Computed values

When Al5As3Sb2 in R3m is calculated with HISS, the conventional cell volume (hexagonal axes) is 753.4 Å³ and the number of formula units Z is 3.
When SnGe9 in Imm2 is calculated with PBE, the unit cell volume is 501.8 Å³, the number of atoms in the cell is 20 and the volume per atom is 25.09 Å³.
When BaVO3 in R-3m is calculated with MACE-MPA-0 (machine-learned potential), the unit cell volume (hexagonal axes) is 193.1 Å³ and the number of formula units Z is 3.
When La6Sb2AsTe3 in C2/m is calculated with N12, the cell volume V (Z = 2) is 774.0 Å³.
We ran PBEsol on ZrTiN2 in P-6m2 and found that its unit cell volume is 42.21 Å³ and its number of atoms in the cell is 4.
When Sc2RuIr in Fm-3m is calculated with LDA, the cell volume V is 248.6 Å³ and the number of atoms in the cell is 16.
When Ca2MgTl in Fm-3m is calculated with r2SCAN, the unit cell volume (Z = 4) is 465.6 Å³.
We ran r2SCAN on Ru3Ir in R-3m and found that its volume of the unit cell (hexagonal axes, Z = 12) is 656.2 Å³ and its volume per atom is 13.67 Å³.
When Sr2ZrGeO6 in I4/m is calculated with PBE0, the volume of the conventional unit cell is 246.8 Å³, the number of atoms in the cell is 20 and the volume per atom is 12.34 Å³.
We ran rev-vdW-DF2 on epsilon-titanium hydride and found that its unit cell volume is 42.62 Å³, its number of formula units Z is 2 and its volume per atom is 7.104 Å³.
When Au8Ag in I4/mmm is calculated with r2SCAN+rVV10, the unit cell volume is 312.2 Å³, the number of formula units Z is 2 and the volume per atom is 17.34 Å³.
We ran r2SCAN+rVV10 on Pb4GeS4Se in R3m and found that its conventional cell volume (hexagonal axes) is 762.4 Å³, its number of formula units Z is 3 and its volume per atom is 25.41 Å³.
When CuIn2 in Fm-3m is calculated with LAK, the conventional cell volume is 269.5 Å³ and the number of formula units Z is 4.
When Hg2Pb4SeTe5 in P3m1 is calculated with BEEF-vdW, the cell volume (12 atoms) is 529.9 Å³.
We ran EAM (force field) on Ni8Ag in I4/mmm and found that its unit cell volume (Z = 2) is 210.6 Å³.
When Na4SrCS in P-6m2 is calculated with PBEsol, the unit cell volume is 163.0 Å³ and the number of formula units Z is 1.
When In4N3Sb in P3m1 is calculated with PET-OMat-S (machine-learned potential), the volume of the unit cell is 159.2 Å³ and the number of formula units Z is 1.
We ran r2SCAN on TiV4Mn5 in P4/mmm and found that its unit cell volume (10 atoms) is 131.7 Å³.
We ran rev-vdW-DF2 on BeSe (beryllium selenide) in P4/nmm and found that its volume of the unit cell (4 atoms) is 74.04 Å³ and its volume per atom is 18.51 Å³.
We ran r2SCAN on NdTlS2 in R-3m and found that its volume of the conventional unit cell (hexagonal axes, Z = 3) is 334.7 Å³.
We ran r2SCAN+rVV10 on IrPSe in Pmn21 and found that its unit-cell volume is 101.5 Å³ and its number of atoms in the cell is 6.
When PtTe2 (platinum ditelluride) in Pnnm is calculated with optB88-vdW, the unit-cell volume (Z = 2) is 165.4 Å³ and the volume per atom is 27.57 Å³.
When TiO2 in P63/mmc is calculated with PBE, the volume of the unit cell is 296.7 Å³ and the number of formula units Z is 4.
When CsAu2F7 in Cc is calculated with LDA, the unit cell volume (Z = 4) is 672.0 Å³.